DFT results

compound  space group  theory  plasma frequency of the conduction electrons [eV]
LiMg2Ga  I4/mmm  r2SCAN, from the optical spectrum  5.69